1. mercury(II) orthoborate (space group R-3c): r²SCAN+rVV10 mean on site force constant (Hg) 224 N/m, mean on site force constant (B) 615 N/m, mean on site force constant (O) 332 N/m
2. D019 WCo3 (space group P6_3/mmc): DFT (r2SCAN) mean on site force constant (W) 227 N/m, mean on site force constant (Co) 194 N/m
3. YAg(CO3)2 (space group C2/c): DFT (r2SCAN) mean on site force constant (Ag) 71 N/m, mean on site force constant (Y) 224 N/m, mean on site force constant (C) 895 N/m, mean on site force constant (O) 400 N/m
4. hafnium oxysulfide (space group P2_13): DFT (r2SCAN) mean on site force constant (Hf) 289 N/m, mean on site force constant (O) 216 N/m, mean on site force constant (S) 158 N/m
5. Ba6N3HCl2 (space group P-3m1): r²SCAN+rVV10 mean on site force constant (Ba) 75 N/m, mean on site force constant (N) 54 N/m, mean on site force constant (H) 21 N/m, mean on site force constant (Cl) 37 N/m
6. CoAuF6 (cobalt gold fluoride) (space group P-1): r²SCAN+U+rVV10 mean on site force constant (Co) 360 N/m, mean on site force constant (Au) 543 N/m, mean on site force constant (F) 154 N/m
7. CCOC (space group I4/mmm): DFT (r2SCAN) mean on site force constant (Ca) 86 N/m, mean on site force constant (Cu) 252 N/m, mean on site force constant (O) 160 N/m, mean on site force constant (Cl) 54 N/m
8. calcium magnesium nitride (space group P-3m1): DFT (r2SCAN) mean on site force constant (Ca) 122 N/m, mean on site force constant (Mg) 185 N/m, mean on site force constant (N) 165 N/m
9. MgAl10O16 (space group R3m): DFT (r2SCAN) mean on site force constant (Mg) 242 N/m, mean on site force constant (Al) 367 N/m, mean on site force constant (O) 298 N/m
10. BiAlIrO6 (space group P-31c): DFT (r2SCAN) mean on site force constant (Bi) 120 N/m, mean on site force constant (Al) 271 N/m, mean on site force constant (Ir) 747 N/m, mean on site force constant (O) 215 N/m
11. ordered Mg0.5Hg0.5S (space group I-42d): DFT (r2SCAN) mean on site force constant (Mg) 110 N/m, mean on site force constant (Hg) 68 N/m, mean on site force constant (S) 120 N/m
12. TiRhSn (space group Cm): DFT (r2SCAN) mean on site force constant (Ti) 144 N/m, mean on site force constant (Rh) 172 N/m, mean on site force constant (Sn) 177 N/m
13. disodium tin trioxide (space group C2/c): DFT (r2SCAN) mean on site force constant (Na) 72 N/m, mean on site force constant (Sn) 409 N/m, mean on site force constant (O) 182 N/m
14. Sc2TiO5 (scandium titanium oxide) (space group Pnma): DFT (r2SCAN) mean on site force constant (Sc) 215 N/m, mean on site force constant (Ti) 413 N/m, mean on site force constant (O) 209 N/m
15. La4N2Te2Se (space group C2/m): r²SCAN+rVV10 mean on site force constant (La) 145 N/m, mean on site force constant (N) 142 N/m, mean on site force constant (Te) 60 N/m, mean on site force constant (Se) 97 N/m
16. SrVO2(PO4) (space group P2_1/c): DFT (r2SCAN) mean on site force constant (Sr) 100 N/m, mean on site force constant (V) 626 N/m, mean on site force constant (P) 958 N/m, mean on site force constant (O) 313 N/m
17. Al5P3S3 (space group Pmm2): DFT (r2SCAN) mean on site force constant (Al) 191 N/m, mean on site force constant (P) 209 N/m, mean on site force constant (S) 151 N/m
18. BaErCuSe3 (barium erbium copper selenide) (space group Cmcm): r²SCAN+rVV10 mean on site force constant (Ba) 67 N/m, mean on site force constant (Er) 122 N/m, mean on site force constant (Cu) 57 N/m, mean on site force constant (Se) 105 N/m
19. Ca2ZrTiGe2O10 (space group P-1): DFT (r2SCAN) mean on site force constant (Ca) 111 N/m, mean on site force constant (Zr) 362 N/m, mean on site force constant (Ti) 332 N/m, mean on site force constant (Ge) 582 N/m, mean on site force constant (O) 235 N/m
20. LaRh2P2 (lanthanum rhodium phosphide) (space group P4/nmm): DFT (r2SCAN) mean on site force constant (La) 129 N/m, mean on site force constant (Rh) 161 N/m, mean on site force constant (P) 151 N/m
21. Ca2AlWO6 (calcium aluminum tungsten oxide) (space group P2_1/c): r²SCAN+U mean on site force constant (Ca) 123 N/m, mean on site force constant (Al) 280 N/m, mean on site force constant (W) 605 N/m, mean on site force constant (O) 222 N/m
22. SrBOF3 (space group P2_1/c): DFT (r2SCAN) mean on site force constant (Sr) 98 N/m, mean on site force constant (B) 566 N/m, mean on site force constant (O) 459 N/m, mean on site force constant (F) 155 N/m
23. ReO3Cl (space group P21/c): r²SCAN+rVV10 mean on site force constant (Re) 1154 N/m, mean on site force constant (O) 337 N/m, mean on site force constant (Cl) 131 N/m
24. α-dipotassium ditelluride: r²SCAN+rVV10 mean on site force constant (K) 28 N/m, mean on site force constant (Te) 60 N/m